1. IrCo2NiGa4 [No. 166]: DFT-PBEsol second-order elastic constant C13 133.4 GPa, second-order elastic constant C33 337.8 GPa, second-order elastic constant C44 50.66 GPa, max. atomic spin moment ms 0.551 μ_B, Voigt-Reuss-Hill Poisson ratio ν_VRH 0.358, vL (polycrystal) 5.072 km s⁻¹
2. B4P3As [No. 121]: DFT-PBEsol second-order elastic constant C13 79.47 GPa, second-order elastic constant C33 327.4 GPa, second-order elastic constant C44 177.4 GPa, Voigt-Reuss-Hill Poisson ratio ν_VRH 0.140, theoretical Vickers hardness (Hv, empirical model) 23.22 GPa, vL (polycrystal) 10.04 km s⁻¹
3. ScTiPtGa [No. 99]: DFT-HSE06 second-order elastic constant C13 109.8 GPa, second-order elastic constant C33 206.9 GPa, second-order elastic constant C44 82.74 GPa, Voigt-Reuss-Hill Poisson ratio ν_VRH 0.302, vL (polycrystal) 4.803 km s⁻¹, vt (polycrystal) 2.558 km s⁻¹
4. Na2LiRhH6 [No. 164]: DFT-PBEsol second-order elastic constant C13 -2.47 GPa, second-order elastic constant C33 66.92 GPa, second-order elastic constant C44 5.83 GPa, Voigt-Reuss-Hill Poisson ratio ν_VRH 0.218, vL (polycrystal) 4.063 km s⁻¹, vt (polycrystal) 2.440 km s⁻¹